When the B 1s core level of Ni<sub>3</sub>MgB<sub>2</sub> in P6<sub>4</sub>22 (reference: ZrB2, in space group 191) is calculated with r²SCAN, the binding energy relative to the Fermi level is 187.77 eV, the XPS chemical shift is -0.13 eV, the core-level binding energy shift due to initial-state effects is 0.20 eV and the relaxation contribution to the binding energy shift is -0.32 eV. When the C 1s core level of B1 TaC is calculated with HSE06, the binding energy relative to the Fermi level is 282.68 eV.